ZnCuRu (space group P4/nmm, tetragonal) / r²SCAN / bare Drude plasma energy: 5.22 eV / minimum unscreened plasma energy over polarizations: 3.49 eV / first (lowest) plasmon energy: 13.43 eV / plasmonic figure of merit −ε′/ε″ at 633 nm: 0.17 / percentage of solar radiation absorbed by an opaque slab: 35 % / T_vis of a 10 nm film: 13 %
CaNi2Ge (space group Pmmn) / r²SCAN / bare Drude plasma energy: 4.16 eV / minimum unscreened plasma energy over polarizations: 1.38 eV / first (lowest) plasmon energy: 13.54 eV / plasmonic figure of merit −ε′/ε″ at 633 nm: 0.09 / percentage of solar radiation absorbed by an opaque slab: 44 % / T_vis of a 10 nm film: 33 %
Zr5CuSn3 (space group P63/mcm) / r²SCAN / bare Drude plasma energy: 2.66 eV / minimum unscreened plasma energy over polarizations: 1.92 eV / first (lowest) plasmon energy: 16.46 eV / percentage of solar radiation absorbed by an opaque slab: 49 % / T_vis of a 10 nm film: 26 % / spectral width of the hyperbolic regime: 0.00 eV
Ni7Ge (space group Fm-3m, cubic) / r²SCAN / bare Drude plasma energy: 3.91 eV / plasmonic figure of merit −ε′/ε″ at 633 nm: 0.44 / percentage of solar radiation absorbed by an opaque slab: 31 % / T_vis of a 10 nm film: 22 % / average interband contribution to Im(ε) in the 800–2500 nm range: 63
Mg3CuAu12 (space group P4/mmm) / r²SCAN / bare Drude plasma energy: 7.54 eV / minimum unscreened plasma energy over polarizations: 7.24 eV / plasmonic figure of merit −ε′/ε″ at 633 nm: 2.3 / percentage of solar radiation absorbed by an opaque slab: 21 % / T_vis of a 10 nm film: 47 % / spectral width of the hyperbolic regime: 0.00 eV
SrZnIn4 (space group Cmcm) / r²SCAN / bare Drude plasma energy: 5.05 eV / minimum unscreened plasma energy over polarizations: 4.60 eV / first (lowest) plasmon energy: 11.02 eV / plasmonic figure of merit −ε′/ε″ at 633 nm: 0.83 / percentage of solar radiation absorbed by an opaque slab: 24 % / T_vis of a 10 nm film: 17 %
Al9Co3Y2 (space group Cmcm, orthorhombic) / r²SCAN / bare Drude plasma energy: 2.85 eV / minimum unscreened plasma energy over polarizations: 2.05 eV / first (lowest) plasmon energy: 16.64 eV / percentage of solar radiation absorbed by an opaque slab: 49 % / T_vis of a 10 nm film: 18 % / spectral width of the hyperbolic regime: 0.00 eV
Hf2GeAs (space group R-3m) / r²SCAN / bare Drude plasma energy: 5.37 eV / minimum unscreened plasma energy over polarizations: 5.26 eV / first (lowest) plasmon energy: 18.96 eV / percentage of solar radiation absorbed by an opaque slab: 51 % / T_vis of a 10 nm film: 27 % / spectral width of the hyperbolic regime: 0.00 eV
Co6IrPt (space group P-6m2) / r²SCAN / bare Drude plasma energy: 5.50 eV / minimum unscreened plasma energy over polarizations: 5.10 eV / plasmonic figure of merit −ε′/ε″ at 633 nm: 0.17 / percentage of solar radiation absorbed by an opaque slab: 32 % / T_vis of a 10 nm film: 10 % / spectral width of the hyperbolic regime: 0.00 eV
SrCu2P4 (space group Fddd) / r²SCAN / bare Drude plasma energy: 1.52 eV / minimum unscreened plasma energy over polarizations: 1.38 eV / first (lowest) plasmon energy: 16.49 eV / percentage of solar radiation absorbed by an opaque slab: 62 % / T_vis of a 10 nm film: 31 % / spectral width of the hyperbolic regime: 0.00 eV
GaAuNi (space group Cmcm, orthorhombic) / r²SCAN / bare Drude plasma energy: 5.52 eV / minimum unscreened plasma energy over polarizations: 4.74 eV / first (lowest) plasmon energy: 13.01 eV / plasmonic figure of merit −ε′/ε″ at 633 nm: 0.28 / percentage of solar radiation absorbed by an opaque slab: 37 % / T_vis of a 10 nm film: 30 %
In8Pd3Mg4 (space group P-4m2, tetragonal) / r²SCAN / bare Drude plasma energy: 6.13 eV / minimum unscreened plasma energy over polarizations: 5.46 eV / first (lowest) plasmon energy: 11.08 eV / plasmonic figure of merit −ε′/ε″ at 633 nm: 2.0 / percentage of solar radiation absorbed by an opaque slab: 15 % / T_vis of a 10 nm film: 22 %
Bi2SnIn (space group Fm-3m, cubic) / r2SCAN+rVV10 / bare Drude plasma energy: 9.32 eV / first (lowest) plasmon energy: 13.47 eV / plasmonic figure of merit −ε′/ε″ at 633 nm: 1.2 / percentage of solar radiation absorbed by an opaque slab: 18 % / T_vis of a 10 nm film: 15 % / average interband contribution to Im(ε) in the 800–2500 nm range: 32
IrV12Si3 (space group Pmmm, orthorhombic) / r²SCAN / bare Drude plasma energy: 2.33 eV / first (lowest) plasmon energy: 21.39 eV / plasmonic figure of merit −ε′/ε″ at 633 nm: 0.15 / percentage of solar radiation absorbed by an opaque slab: 35 % / T_vis of a 10 nm film: 14 % / spectral width of the hyperbolic regime: 0.00 eV
YBaSe2 (space group R-3m, rhombohedral) / r2SCAN+rVV10 / bare Drude plasma energy: 4.25 eV / minimum unscreened plasma energy over polarizations: 4.12 eV / first (lowest) plasmon energy: 1.88 eV / transparency window width above the plasmon energy: 1.44 eV / percentage of solar radiation absorbed by an opaque slab: 53 % / T_vis of a 10 nm film: 92 %
Sn4Mg2Sr3 (space group C2/m, monoclinic) / r²SCAN / bare Drude plasma energy: 2.26 eV / minimum unscreened plasma energy over polarizations: 1.56 eV / first (lowest) plasmon energy: 11.54 eV / percentage of solar radiation absorbed by an opaque slab: 53 % / T_vis of a 10 nm film: 21 % / spectral width of the hyperbolic regime: 0.00 eV